Simulation summary

formula; symmetry; case; method; remark; result
CdDyCsTe₃ (021) surface; Cmcm, No. 63; top layer half a layer of Dy, then Te, from the bulk band edges; r2SCAN+rVV10; 4f levels left out; surface ionization energy 4.05 eV
FeCa₂N₂ (001) surface; C2/m, No. 12; top layer Ca, then N, from the bulk band edges; r²SCAN; -; surface ionization energy 2.34 eV
NbNa₃S₄ (010) surface; Fdd2, No. 43; top layer S, then NaS₃, from the bulk band edges; HSE; -; surface ionization energy 6.91 eV
Ca₂SrTe₃ (10-10) surface; P-3m1, No. 164; 11.8-Å-thick slab; HSE; -; surface ionization energy 4.11 eV
Po₃Bi₂; -; sheet, bilayer, parallel stacking, Po over Po; DFT-LDA; -; ionization potential 4.75 eV
NiRbBr₃ (11-20) surface; P6₃/mmc, No. 194; top layer Br, then RbNiBr, from the bulk band edges; HSE; -; surface ionization energy 7.22 eV
AgCsI₂ (010) surface; Cmc2₁, No. 36; -; r²SCAN; -; surface ionization energy 5.07 eV
K₂CsAt₃ (11-20) surface; P-3m1, No. 164; 10.4-Å-thick slab; r²SCAN; -; surface ionization energy 5.29 eV
CuLa₃O₆ (110) surface; P2/m, No. 10; top layer O, then O and LaO, from the bulk band edges; HSE; -; surface ionization energy 6.35 eV
ZrNa₂TeO₆ (11-20) surface; R-3, No. 148; 11.1-Å-thick slab; GGA-PBEsol; -; surface ionization energy 6.57 eV
AlTl₂NaF₆ (110) surface; Fm-3m, No. 225; 8.8-Å-thick slab; GGA-PBEsol; -; surface ionization energy 6.86 eV
NaNpO₅C (010) surface; Pmn2₁, No. 31; top layer NaO₂, then O, from the bulk band edges; HSE; -; surface ionization energy 5.47 eV
IrIn₆O₁₂ (10-11) surface; R-3, No. 148; top layer InO₂, then In, from the bulk band edges; HSE; -; surface ionization energy 7.36 eV
CO₂ (100) surface; P4₂/mnm, No. 136; top layer O, then C, from the bulk band edges; HSE; -; surface ionization energy 10.11 eV
ScYBa₃S₆ (11-20) surface; R-3c, No. 167; top layer 2 Ba, then 2 S, from the bulk band edges; r2SCAN+rVV10; -; surface ionization energy 4.29 eV
BiCa₂O₄ (130) surface; Pbam, No. 55; -; r²SCAN; -; surface ionization energy 4.68 eV
ordered In₀.₇₅Ga₀.₂₅N (11-1) surface; Cm, No. 8; top layer In₂N₂, then InGaN₂, from the bulk band edges; HSE; -; surface ionization energy 5.25 eV
Ru₂CaBa₃O₉ (01-11) surface; P-3m1, No. 164; top layer Ba (out of Ba₃O), then O, from the bulk band edges; r²SCAN; -; surface ionization energy 3.48 eV
BaY2S4; Pnma; (001) surface, ending in S over BaS, from the bulk band edges; HSE; -; surface ionization energy 6.16 eV
Ba₂B₂O₅ (001) surface; P2₁/c, No. 14; top layer half a layer of O, then BO, B, BaO₂, Ba, O, O, Ba, BaO₂, B, BO, 2 O and BO, from the bulk band edges; r²SCAN; -; surface ionization energy 5.24 eV
2H-AlCuO₂ (10-10) surface; P6₃/mmc, No. 194; 7.4-Å-thick slab; BEEF-vdW; -; surface ionization energy 5.04 eV
Cu₂Ba₃O₅ (112) surface; Immm, No. 71; top layer BaO, then Cu, from the bulk band edges; HSE; -; surface ionization energy 3.89 eV
Zn₃Ba₂As₂O₂ (105) surface; I4/mmm, No. 139; top layer half a layer of O, then Zn, from the bulk band edges; r²SCAN; -; surface ionization energy 3.58 eV
HgMg₂S₃ (110) surface; Cmc2₁, No. 36; -; r²SCAN; -; surface ionization energy 6.57 eV